Computed values

orthorhombic MgGaSb in Pnma, No. 62 by r2SCAN → highest phonon frequency ω_max 230 cm⁻¹, average phonon frequency 118 cm⁻¹, TD derived from the average phonon frequency 226 K, widest phononic band gap 33 cm⁻¹, ZPVE 21.9 meV atom⁻¹, specific heat capacity at constant volume cV (T = 298 K) 0.335 J g⁻¹ K⁻¹
tetragonal CO2 in P42/mnm, No. 136 by r2SCAN+rVV10 → highest phonon frequency ω_max 2431 cm⁻¹, zone-center wavenumber νLO of the highest longitudinal mode 2431 cm⁻¹, average phonon frequency 621 cm⁻¹, TD derived from the average phonon frequency 1191 K, widest phononic band gap 1003 cm⁻¹, ZPVE 115.5 meV atom⁻¹; vs experiment: CO2 (solid, Pa-3): Debye temperature 140 K (calorimetric, from low-temperature heat capacity)